{"formula": "Rb4MgP2", "sg": "R-3m", "xc": "PET-MAD-S 1.6 (machine-learned potential)", "cell volume V (hexagonal axes) [Å³]": 866.4, "number of atoms in the cell": 21}
{"formula": "ordered Ba2Zn0.5Cd0.5", "sg": "Cmmm", "xc": "DFT (PBEsol)", "unit-cell volume [Å³]": 504.8, "number of atoms in the cell": 12, "volume per atom [Å³]": 42.07}
{"formula": "LaAl2TiO6", "sg": "P3m1", "xc": "DFT (PBE)", "unit-cell volume (Z = 1) [Å³]": 108.6}
{"formula": "LaInS2", "sg": "R-3m", "xc": "SCAN+rVV10", "cell volume (hexagonal axes) [Å³]": 342.5, "number of formula units Z": 3, "volume per atom [Å³]": 28.54}
{"formula": "SrAl4O7", "sg": "C2/c", "xc": "r²SCAN+rVV10", "volume of the unit cell (Z = 4) [Å³]": 623.5}
{"formula": "Cs2LuF5", "sg": "Amm2", "xc": "PBE0", "unit cell volume (Z = 2) [Å³]": 327.8}
{"formula": "TaS", "sg": "P6_3/mmc", "xc": "DFT-LDA", "cell volume V (4 atoms) [Å³]": 58.63}
{"formula": "InP3", "sg": "R-3m", "xc": "PET-OMat-S (machine-learned potential)", "unit cell volume (hexagonal axes) [Å³]": 493.9, "number of formula units Z": 6}